Calculated properties

Q: What does r2SCAN+rVV10 give for Cs2Dy2NpS6 (cesium dysprosium neptunium sulfide) (C2/m) (remark: 4f levels left out)?
A: The E_hull is 0.0 meV/atom, the mass per unit volume is 4.98 g/cc, the total mag. moment w/o 4f contribution is 0.00 μB per formula unit and the formation energy per atom including spin-orbit coupling is -2.084 eV atom⁻¹.

Q: What does DFT-r2SCAN give for KNaSe6At2 (R3)?
A: The electron effective mass is 0.45 m₀.

Q: What does r2SCAN+rVV10 give for Pb3SnSTe3 (R3m) (under uniaxial strain of -2% in the [0001] direction)?
A: The volume per atom is 31 Å3/atom.

Task: estimate the DFT-r2SCAN result for LaAg3Sb2 (lanthanum silver antimonide) (P-3m1) ([1-100], [11-20] shear strain component = +3.38%).
Answer: mean nearest-neighbour (NN) spacing 2.885 Å, minimum first-shell distance around La 3.227 Å and maximum first-shell bond length around lanthanum 3.298 Å